Simulation summary

Calculations on Cs₂Ti₂O₅ [#155] with DFT (r2SCAN) yield a volume of the conventional unit cell (hexagonal axes, 27 atoms) of 639.4 Å³.

Calculations on TaNiCo₄ [#216] with optB86b-vdW yield a unit-cell volume (Z = 4) of 278.3 Å³ and a volume per atom of 11.59 Å³.

Calculations on AgSbBr₄ [#156] with DFT (LDA) yield a unit-cell volume (6 atoms) of 171.2 Å³.

With DFT (PBEsol), we obtain for rock-salt ZrS [Fm-3m] a unit cell volume of 138.0 Å³ and a number of atoms in the cell of 8.

With rVV10, we obtain for TaSn3SSe7 [P3m1] a cell volume of 307.4 Å³, a number of formula units Z of 1 and a volume per atom of 25.62 Å³.

With DFT (PBEsol), we obtain for Al₂WO₆ [#162] a unit-cell volume of 83.99 Å³, a number of atoms in the cell of 9 and a volume per atom of 9.333 Å³.

Calculations on NaICl₂ [#194] with PBEsol+D3(BJ) yield a unit cell volume (Z = 2) of 236.0 Å³.

Calculations on NbWAl₁₀ [#148] with DFT (r2SCAN) yield a unit cell volume (hexagonal axes) of 558.2 Å³ and a number of formula units Z of 3.